With r2SCAN meta-GGA, we obtain for V2YGdO8 (space group I-4m2) a mean Gd Bader volume of 13.8 Å3, a mean Y Bader volume of 12.1 Å3, a mean V Bader volume of 7.4 Å3 and a mean O Bader volume of 15.2 Å3.
Calculations on PtIrRhFe (space group Pmmm) with r2SCAN meta-GGA yield a mean Fe Bader volume of 9.4 Å3, a mean Rh Bader volume of 14.0 Å3, a mean Ir Bader volume of 16.2 Å3 and a mean Pt Bader volume of 16.2 Å3.
With r2SCAN+rVV10, we obtain for RhSbTe4 (space group P2/m) a mean Rh Bader volume of 18.2 Å3, a mean Sb Bader volume of 24.7 Å3 and a mean Te Bader volume of 30.2 Å3.
With r2SCAN meta-GGA, we obtain for K2Se2O5 (space group P1) a mean K Bader volume of 21.0 Å3, a mean Se Bader volume of 17.5 Å3 and a mean O Bader volume of 18.9 Å3.
Calculations on Sr3P4 (space group Fdd2) with r2SCAN+rVV10 yield a mean Sr Bader volume of 19.4 Å3 and a mean P Bader volume of 30.5 Å3.
With r2SCAN meta-GGA, we obtain for Ir5In6 (space group Immm) a mean Ir Bader volume of 20.8 Å3 and a mean In Bader volume of 15.4 Å3.
Calculations on Ir2RuW (space group Ama2) with r2SCAN meta-GGA yield a mean W Bader volume of 12.3 Å3, a mean Ru Bader volume of 13.6 Å3 and a mean Ir Bader volume of 15.6 Å3.
With r2SCAN meta-GGA, we obtain for PtRhRu (space group Imm2) a mean Ru Bader volume of 13.3 Å3, a mean Rh Bader volume of 13.5 Å3 and a mean Pt Bader volume of 15.6 Å3.
Calculations on RuCr3Nb2 (space group P63/mmc) with r2SCAN meta-GGA yield a mean Nb Bader volume of 15.1 Å3, a mean Cr Bader volume of 12.6 Å3 and a mean Ru Bader volume of 19.1 Å3.
Calculations on Ni9Y2La (space group R-3m) with r2SCAN meta-GGA yield a mean La Bader volume of 19.2 Å3, a mean Y Bader volume of 14.3 Å3 and a mean Ni Bader volume of 14.0 Å3.
With r2SCAN meta-GGA, we obtain for LaPd4Au (space group F-43m) a mean La Bader volume of 19.1 Å3, a mean Pd Bader volume of 17.1 Å3 and a mean Au Bader volume of 22.3 Å3.
With r2SCAN meta-GGA, we obtain for CoYSi2 (space group P21/m) a mean Y Bader volume of 14.9 Å3, a mean Co Bader volume of 14.5 Å3 and a mean Si Bader volume of 17.6 Å3.